Calculated properties

In<sub>2</sub>Li<sub>2</sub>Mg<sub>5</sub>O<sub>9</sub> in Cm
functional: G₀W₀@r2SCAN, before the exciton
calculated G0W0 band gap without excitonic effects: 5.56 eV

In<sub>2</sub>SeTe<sub>2</sub> in Cc
functional: G₀W₀@r2SCAN, before the exciton
calculated G0W0 band gap without excitonic effects: 1.91 eV